## SiSe0.5S1.5 (space group Ibam, #72), substitutionally disordered alloy
r2SCAN+rVV10 results
energy of mixing: 3.2 meV per atom
regular-solution coefficient of the mixing energy: 0.025 eV per shared site
density ρ: 2.52 g cm⁻³
excess volume over the linear Vegard interpolation between end members: 0.6 %

## La0.125Ca0.875VO3 (space group Pnma, #62), substitutionally disordered alloy
r2SCAN+U results
energy of mixing: -7.5 meV per atom
regular-solution coefficient of the mixing energy: -0.343 eV per shared site
net spin magnetic moment per atom: 0.00 μB/atom
density ρ: 4.60 g cm⁻³
excess volume over the linear Vegard interpolation between end members: 0.0 %